Computed values

At the r²SCAN level, orthorhombic Ni3GeSi5 in Imm2 shows a unit cell volume (Z = 2) of 241.4 Å³.

At the GFN1-xTB (tight binding) level, cubic Ru (ruthenium) in Fm-3m shows a unit cell volume (4 atoms) of 56.22 Å³ and a volume per atom of 14.06 Å³.

At the r²SCAN level, monoclinic intermetallic Ca2La3Pt2 in C2/m shows a unit cell volume (14 atoms) of 445.6 Å³.

According to r2SCAN+rVV10, orthorhombic barium gold tin sulfide BaAu2SnS4 in I222 has a unit cell volume (Z = 2) of 415.2 Å³ and a volume per atom of 25.95 Å³.

At the PBEsol level, trigonal CdS (cadmium sulfide) in P3121 (remark: doubtful: the cell's symmetry or starting geometry may have kept it from a lower structure) shows a unit cell volume (Z = 3) of 131.2 Å³ and a volume per atom of 21.86 Å³.

At the r2SCAN+D3(BJ)-ATM+SOC level, CsKRb2Mg4Sb4 in I4mm shows a unit cell volume (24 atoms) of 806.6 Å³.

At the SevenNet-l3i5 (machine-learned potential) level, trigonal cadmium tin telluride CdSn2Te3 in P-3m1 shows a unit cell volume of 189.1 Å³, a number of atoms in the cell of 6 and a volume per atom of 31.52 Å³.

According to r²SCAN, ullmannite-type BiIrS has a unit cell volume of 236.6 Å³ and a number of atoms in the cell of 12.

According to r²SCAN, Zr5CuSb3 in P63/mcm has a unit cell volume of 373.9 Å³ and a number of formula units Z of 2.

According to r²SCAN, tetragonal ordered Na0.5Li0.5CaTlSn in P-4m2 has a unit cell volume (8 atoms) of 212.4 Å³.

At the r²SCAN level, orthorhombic intermetallic TaVW2 in Immm shows a unit cell volume (8 atoms) of 125.5 Å³ and a volume per atom of 15.69 Å³.

According to HSE06, tetragonal MnGa2S4 (manganese thiogallate) in I-4 has a unit cell volume of 312.2 Å³, a number of atoms in the cell of 14 and a volume per atom of 22.30 Å³.

According to r²SCAN, orthorhombic TiS (titanium monosulfide) in Cmcm has a unit cell volume (Z = 4) of 118.6 Å³.

According to PBEsol, orthorhombic scandium telluride ScTe3 in Cmcm has a unit cell volume of 436.8 Å³ and a number of formula units Z of 4.

According to HSE06, orthorhombic intermetallic Ba2PbBi2 in Cmc21 has a unit cell volume of 828.8 Å³ and a number of atoms in the cell of 20.

According to rSCAN, rhombohedral lanthanum yttrium gallium oxide LaYGa2O6 in R32 has a unit cell volume (hexagonal axes) of 345.3 Å³ and a number of atoms in the cell of 30.

According to PBEsol, Hf2Ir3 in I4/mmm has a unit cell volume (10 atoms) of 165.9 Å³.

According to rev-vdW-DF2, rhombohedral GaTe (gallium telluride) in R-3m has a unit cell volume (hexagonal axes) of 368.0 Å³ and a number of formula units Z of 6.

At the PET-OMAD-S (machine-learned potential) level, tetragonal ordered Nb0.5Ta0.5Mo in P4/mmm shows a unit cell volume of 65.19 Å³ and a number of atoms in the cell of 4.

According to rVV10, CuNb3O8 in P21/c has a unit cell volume of 575.0 Å³, a number of formula units Z of 4 and a volume per atom of 11.98 Å³.

At the PBEsol level, rhombohedral Al2PAs in R-3m shows a unit cell volume (hexagonal axes) of 407.7 Å³ and a number of formula units Z of 6.

At the r2SCAN+rVV10 level, orthorhombic mercury cadmium oxide Hg4CdO5 in Ama2 shows a unit cell volume of 621.2 Å³ and a number of formula units Z of 4.

According to r²SCAN, monoclinic silver tin indium telluride AgSn2InTe4 in P2/m has a unit cell volume of 235.9 Å³, a number of atoms in the cell of 8 and a volume per atom of 29.48 Å³.

According to r2SCAN+D3(BJ), In2GaAlN4 in I-4 has a unit cell volume (16 atoms) of 206.3 Å³ and a volume per atom of 12.90 Å³.